Calculated properties

According to PBEsol+DMFT, orthorhombic AlMn3Ta2 in Cmmm (+1.2% biaxial strain in the (001) plane) has a Sommerfeld coefficient γ of 34.224 mJ/(mol K²).
At the PBEsol+DMFT level, Hf2ZrRuN4 in P-6m2 shows a Sommerfeld coefficient γ of 13.864 mJ/(mol K²).
According to PBEsol+DMFT, monoclinic Ru2La3Ge3 in C2/m has a Sommerfeld coefficient γ of 11.840 mJ/(mol K²).
According to PBEsol+DMFT, monoclinic Ni2PdCo2 in C2/m has a Sommerfeld coefficient γ of 95.60 mJ/(mol K²).
At the PBEsol+DMFT level, rhombohedral Ru2Mo3Cr in R-3m shows a Sommerfeld coefficient γ of 8.688 mJ/(mol K²).
At the PBEsol+DMFT level, MoPt2-type Pt2V (+2% biaxial strain in the (001) plane) shows a Sommerfeld coefficient γ of 6.834 mJ/(mol K²).
At the PBEsol+DMFT level, orthorhombic Cr2B3 in Cmcm (+3.6% shear strain between [100] and [001]) shows a Sommerfeld coefficient γ of 11.045 mJ/(mol K²).
At the PBEsol+DMFT level, cubic AgPd4La in F-43m shows a Sommerfeld coefficient γ of 17.964 mJ/(mol K²).
According to PBEsol+DMFT, tetragonal Cu2CoSc3 in P4/mmm has a Sommerfeld coefficient γ of 13.602 mJ/(mol K²).
According to PBEsol+DMFT, the (110) surface plane of cubic AlFeRuTi in F-43m (6.3 Å film) has a Sommerfeld coefficient γ of 21.416 mJ/(mol K²).
According to PBEsol+DMFT, orthorhombic PtAuMoTa in Pmmm has a Sommerfeld coefficient γ of 9.784 mJ/(mol K²).
According to PBEsol+DMFT, orthorhombic Ni2S in Cmcm has a Sommerfeld coefficient γ of 11.955 mJ/(mol K²).
According to PBEsol+DMFT, monoclinic Nb2La5O12 in C2/m has a Sommerfeld coefficient γ of 6.71 mJ/(mol K²).
Experiment gives CoB (Pnma) a Sommerfeld coefficient of 0.66 mJ/(mol K²). According to PBEsol+DMFT, hexagonal CoB in P63/mmc has a Sommerfeld coefficient γ of 1.154 mJ/(mol K²).
At the PBEsol+DMFT level, orthorhombic Ti2CaO4 in Cmcm (+0.5% biaxial strain in the (001) plane) shows a Sommerfeld coefficient γ of 10.906 mJ/(mol K²).
According to PBEsol+DMFT, the (100) surface plane of tetragonal CuPdAsO in P4/nmm (5.8 Å film) has a Sommerfeld coefficient γ of 11.496 mJ/(mol K²).
According to PBEsol+DMFT, Heusler Rh2LiSi has a Sommerfeld coefficient γ of 2.444 mJ/(mol K²).
At the PBEsol+DMFT level, tetragonal Mo3Ti5 in P4/mmm (-2.25% uniaxial strain along [001], other dimensions held) shows a Sommerfeld coefficient γ of 35.496 mJ/(mol K²).
At the PBEsol+DMFT level, triclinic RuN4 in P-1 shows a Sommerfeld coefficient γ of 3.240 mJ/(mol K²).
At the PBEsol+DMFT level, tetragonal Pt2TiScCa in I-4m2 shows a Sommerfeld coefficient γ of 13.135 mJ/(mol K²).
According to PBEsol+DMFT, triclinic MoPtO4 in P-1 has a Sommerfeld coefficient γ of 4.896 mJ/(mol K²).
At the PBEsol+DMFT level, tetragonal NiFeY10Te8 in P4/m shows a Sommerfeld coefficient γ of 44.38 mJ/(mol K²).
At the PBEsol+DMFT level, Nb3Co4Ag in C2/m shows a Sommerfeld coefficient γ of 40.568 mJ/(mol K²).
At the PBEsol+DMFT level, D019 WCo3 in P63/mmc (+1.2% biaxial strain in the (0001) plane) shows a Sommerfeld coefficient γ of 16.356 mJ/(mol K²).